First-principles data

## NaCu3Hf2O6 (C2/m)
r2SCAN results
conventional cell volume: 324.7 Å³
number of atoms in the cell: 24

## TiW2CN2 (P-6m2)
r2SCAN results
conventional cell volume (Z = 1): 60.37 Å³

## CsMgAuSe2 (P2/c)
r2SCAN results
conventional cell volume (10 atoms): 302.3 Å³

## LiCeBr5 (I-4)
r2SCAN+rVV10 results
conventional cell volume: 444.6 Å³
number of formula units Z: 2
volume per atom: 31.76 Å³